First-principles data

DFT (r2SCAN) run on O6Rh2Te (space group No. 136) finished: cell volume = 196.0 Å³, number of atoms in the cell = 18
DFT (r2SCAN) run on Pd5Bi2 (space group I-42d) finished: cell volume = 549.4 Å³, number of atoms in the cell = 28
DFT-PBEsol run on AlGa2P3 (space group No. 36) finished: cell volume (Z = 4) = 494.0 Å³, volume per atom = 20.58 Å³
DFT (r2SCAN) run on As2Co2Ni3 (space group No. 72) finished: cell volume = 324.8 Å³, number of formula units Z = 4